{"formula": "C6H18ClN3O7S", "sg": "P31c, No. 159", "xc": "r2SCAN+rVV10", "in-plane (ab) electron effective mass [mₑ]": 0.50, "conduction-band effective mass along c [mₑ]": 0.63}
{"formula": "C22H18N4O2S2", "sg": "P-1, No. 2", "xc": "r2SCAN+rVV10", "electron m* at 20° relative to [1−10] [mₑ]": 0.96, "effective mass of electrons in the [110] direction [mₑ]": 6.0}
{"formula": "germanium selenide (GeSe)", "sg": "I4/m, No. 87", "xc": "r2SCAN+rVV10", "in-plane (ab) electron effective mass [mₑ]": 0.43, "conduction-band effective mass along c [mₑ]": 0.21}
{"formula": "CaLiS3Y", "sg": "C2/m, No. 12", "xc": "r2SCAN meta-GGA", "electron m* (∥ b) [mₑ]": 0.30, "conduction-band effective mass along c [mₑ]": 0.38, "electron effective mass m* parallel to the reciprocal axis a* [mₑ]": 1.1}
{"formula": "GeHK", "sg": "P21/m, No. 11", "xc": "r2SCAN+rVV10", "electron m* (∥ b) [mₑ]": 0.084, "effective mass of electrons at an angle of 12° to the normal of the ab plane [mₑ]": 0.22, "effective mass mn* for electrons 12° away from the a axis [mₑ]": 2.2}
{"formula": "Na2CaP2S6·8H2O", "sg": "C2/c, No. 15", "xc": "r2SCAN+rVV10", "electron m* (∥ b) [mₑ]": 0.95, "conduction-band effective mass along c [mₑ]": 0.96, "electron effective mass m* parallel to the reciprocal axis a* [mₑ]": 1.8}
{"formula": "La2MgO2Se2", "sg": "P-4m2, No. 115", "xc": "r2SCAN meta-GGA", "in-plane (ab) electron effective mass [mₑ]": 0.49, "conduction-band effective mass along c [mₑ]": 15}
{"formula": "C6H5Cl2NaO4S", "sg": "P21/c, No. 14", "xc": "r2SCAN+rVV10", "electron m* (∥ b) [mₑ]": 2.1, "conduction-band effective mass along c [mₑ]": 12}
{"formula": "Cl7In2Mg2Na", "sg": "C2/m, No. 12", "xc": "r2SCAN+rVV10", "electron mass parallel to the a-axis [mₑ]": 0.43, "electron m* (∥ b) [mₑ]": 1.2, "out-of-plane (⊥ ab) electron effective mass m* [mₑ]": 4.9}
{"formula": "Li2O4Tc", "sg": "I-42d, No. 122", "xc": "r2SCAN meta-GGA", "in-plane (ab) electron effective mass [mₑ]": 2.7, "conduction-band effective mass along c [mₑ]": 2.1}
{"formula": "Rb2TlVOF5", "sg": "I4mm", "xc": "r2SCAN+U", "in-plane (ab) electron effective mass [mₑ]": 18, "conduction-band effective mass along c [mₑ]": 34}
{"formula": "NaS6Sr3Ta", "sg": "R-3c, No. 167", "xc": "r2SCAN meta-GGA", "in-plane (ab) electron effective mass [mₑ]": 0.93, "conduction-band effective mass along c [mₑ]": 0.79}